Formula, Space group, Functional, Mean separation ⟨d⟩ between vanadium and its 12 closest neighbors [angstrom], Mean separation ⟨d⟩ between manganese and its 12 closest neighbors [angstrom]
MnVB6, No. 8, DFT-r2SCAN, 2.237, 2.233